formula, symmetry, case, functional, result
rhombohedral SrGa2Sb2O7(01-12), R32, a half layer of O termination above Sb, r2SCAN meta-GGA, displacement of surface oxygen atoms away from the middle of the slab -1.25 angstrom
Y3Bi2As, I4/mmm, -, r2SCAN+rVV10, DOS at the Fermi level 0.12 per eV per atom
monoclinic ZrS3, P21/m, uniaxially strained by +2.25% along [100], MACE-MPA-0+D3(BJ) (machine-learned potential), lowest q = 0 optical phonon frequency ν_opt (minus sign if imaginary) 55.20 cm^-1
CrTi3O8, Cmmm, -, HSE06 hybrid DFT, calculated energy band gap 1.87 eV